DFT results

[PBEsol+DMFT] ruthenium molybdenum nitride Ru3MoN2 (#156): electronic heat capacity coefficient γ = 11.268 mJ/(mol K²)
[PBEsol+DMFT] hafnium tantalum niobium carbide Hf5TaNbC3 (#156): electronic heat capacity coefficient γ = 16.95 mJ/(mol K²)
[r2SCAN] zirconium silver germanide Zr5AgGe3 (#193): energy above hull = 100 meV/atom, cohesive energy = 5.45 eV/atom, states at Fermi level = 0.38 per eV per atom, unenhanced Sommerfeld coefficient = 8.19 mJ/(mol K²), density = 7.49 g/cm³
[PBEsol+DMFT] indium silver cobalt antimonide In3Ag2Co2Sb3 (#156): electronic heat capacity coefficient γ = 15.30 mJ/(mol K²)